Calculated properties

compound, symmetry, theory, result
tetragonal MgPd2Sc, "P4/mmm, No. 123", r2SCAN meta-GGA, plasma energy ħω_p along a 6.0 eV; plasma energy along the c axis 6.6 eV
hexagonal InPrRh, "P-62m, No. 189", r2SCAN meta-GGA, Drude plasma frequency 3.4 eV; rms Fermi velocity 0.37 ×10⁶ m/s; spin-summed Fermi-level DOS 0.72 per eV per atom; dimensionless electron–phonon coupling (EPC) strength λ 0.65; transport electron-phonon coupling constant 0.71; phonon energy at which the cumulative transport electron-phonon coupling reaches half its total 10 meV